| Compound | Symmetry | Method | Result |
|---|---|---|---|
| monoclinic Ta₂Nb₂AsN₃ | C2 | PET-OMAD-S (machine-learned potential) | unit cell volume (Z = 2) 200.1 Å³ |
| monoclinic LaPr₃Ga₄O₁₂ | Pm | HSE06 hybrid DFT | conventional cell volume 234.2 Å³; number of formula units Z 1 |
| cubic NbAlF₃ | Pm3̄m | PET-MAD-S 1.6 (machine-learned potential) | unit-cell volume (5 atoms) 77.72 Å³ |
| tetragonal LiAgO | I4/mmm | r2SCAN meta-GGA | unit cell volume (24 atoms) 316.3 Å³ |